First-principles data

β-ZnMoO4 by LDA, of the electrons alone → real part of the refractive index 2.507, birefringence Δn 0.238
Na1 Sb1 Te2 (No. 227) by r2SCAN, of the electrons alone, at long wavelengths → real part of the refractive index 3.727, birefringence Δn 0.000
C1 N2 Zn1 (No. 119) by r2SCAN, of the electrons alone → real part of the refractive index 1.869, birefringence Δn 0.610
Cs4W3Mo3O20 (C2) by r2SCAN, of the electrons alone, at long wavelengths → real part of the refractive index 1.710, birefringence Δn 0.076
AuI2Br (P-1) by r2SCAN, of the electrons alone, at long wavelengths → real part of the refractive index 3.429, birefringence Δn 2.525
Li2 S3 Ti1 (No. 15) by r2SCAN, of the electrons alone, at long wavelengths → real part of the refractive index 3.260, birefringence Δn 0.564
Na2 O20 P1 Si2 Sr2 Ti4 V1 (No. 5) by r2SCAN, of the electrons alone, at long wavelengths → real part of the refractive index 2.022, birefringence Δn 0.268
Au1 Cs1 O1 (No. 139) by r2SCAN, of the electrons alone, at long wavelengths → real part of the refractive index 1.939, birefringence Δn 0.221
Al1 Na1 O8 S2 (No. 147) by r2SCAN, of the electrons alone, at long wavelengths → real part of the refractive index 1.555, birefringence Δn 0.003
Ge2 O6 Ti1 (No. 5) by r2SCAN, of the electrons alone, at long wavelengths → real part of the refractive index 1.757, birefringence Δn 0.075
Na2 Pd1 S2 (No. 36) by r2SCAN, of the electrons alone → real part of the refractive index 2.466, birefringence Δn 0.910
calcite-type GaBO3 (No. 167) by r2SCAN, of the electrons alone → real part of the refractive index 1.859, birefringence Δn 0.092
inverse spinel Mg2SnO4 (No. 74) by r2SCAN, of the electrons alone, at long wavelengths → real part of the refractive index 1.801, birefringence Δn 0.095
Pt1 S2 Zn1 (No. 131) by r2SCAN, of the electrons alone, at long wavelengths → real part of the refractive index 2.881, birefringence Δn 0.101
B1 Cs1 F4 (No. 141) by r2SCAN, of the electrons alone, at long wavelengths → real part of the refractive index 1.389, birefringence Δn 0.006 [experiment: B1 Cs1 F4 (orthorhombic, Pnma): refractive index = 1.35 (single value listed)]
Bi2WO6 (Aea2) by r2SCAN, of the electrons alone, at long wavelengths → real part of the refractive index 2.380, birefringence Δn 0.046